Computed values

Crystal, Space group, System, Theory, Remark, Result
Sc4Pd2AgAu, #166, -, r2SCAN, -, volume per atom 19 Å3/atom
Ca3Mg4Zn4, #71, -, r2SCAN, -, wavelength of the dip in reflectivity 690 nm; reflectance at the dip 68 %
SrRh5As2, #71, -, r2SCAN, "metallic, and in good metals electrons carry most of the heat", Pugh's ductility index (B/G) 2.39; longitudinal sound velocity v_L 5.09 km s⁻¹; shear-wave speed c_s 2.64 km s⁻¹; v_m 2.95 km s⁻¹; θ_D 343 K; minimum lattice thermal conductivity κ_min 0.88 W m-1 K-1
Hf2WAl3, R-3m, -, SevenNet-l3i5 (machine-learned potential), -, lowest optical-branch frequency at the BZ center (negative for an imaginary mode) 67.79 1/cm
AgPd2S3, #164, temp. 300 K, r2SCAN, -, median heat-carrier MFP 7.9 nm; κ-weighted median phonon speed 1.7 km s⁻¹; median lifetime of the phonons responsible for heat conduction 4.9 ps
Cmcm SrSn(111) on P-4m2 Ga2AsP(100) [zincblende (110)], -, -, r²SCAN+rVV10 with HSE06 band edges, this method failed a lab check: a barrier's change between two metals on one substrate, n-type Schottky barrier height 1.58 eV; p-type Schottky barrier height 0.18 eV
Zn2GeTe4, #121, -, r²SCAN+rVV10 shifted to the HSE06 gap, -, refractive index n (λ → ∞) 3.05; ion-clamped dielectric constant 9.28; index of refraction at 589 nm 3.89; birefringence Δn at long wavelengths 0.013; Δn at 589 nm 0.242; threshold energy for direct absorption of 1 per micrometer 1.67 eV
Ca4GaBi, #15, -, r2SCAN, -, "ω_p 2.21 eV; root-mean-square Fermi velocity 6.34 ×10⁵ m/s; ρλ 71.9 ×10⁻¹⁶ Ω m²; ω_p,min 0.77 eV; ω_p,max 3.55 eV; ρλ product along the best axis 32.4 ×10⁻¹⁶ Ω m²"